Calculated properties

## CsSbO3 (R-3)
r2SCAN+rVV10 results
formation energy: -1.76 eV per atom

## YHOS (P2_1/m, No. 11)
SevenNet-l3i5 (machine-learned potential) results
shear modulus (VRH average): 27.63 GPa
isotropic Young's modulus in the Voigt–Reuss–Hill (VRH) scheme: 72.42 GPa
isotropic Poisson ratio (VRH): 0.310
v_L (polycrystal): 5.276 km/s
transverse acoustic velocity v_T in polycrystalline form: 2.767 km/s
Θ_D (elastic): 366.6 K

## Sr2MgPd4Sb3 (P-4m2, No. 115), +2.4% biaxial strain in the (100) plane
DFT (PBEsol) results
D(E) averaged from about 0.2 eV below to about 0.2 eV above E_F: 0.431 states/eV per atom
mean in-plane stress (negative in compression): 3.273 GPa

## amorphous Co–W–B–C alloy (60 at.% Co, 6 at.% W, 28 at.% B and 6 at.% C)
DFT (r2SCAN) results
remark: a learned potential made the glass
phonon heat capacity C_v(100 K) in the harmonic approximation: 0.187 J/g·K
phonon heat capacity C_v(150 K) in the harmonic approximation: 0.275 J/g·K
phonon heat capacity C_v(200 K) in the harmonic approximation: 0.335 J/g·K
phonon heat capacity C_v(250 K) in the harmonic approximation: 0.376 J/g·K
phonon heat capacity C_v(300 K) in the harmonic approximation: 0.405 J/g·K
phonon heat capacity C_v(400 K) in the harmonic approximation: 0.439 J/g·K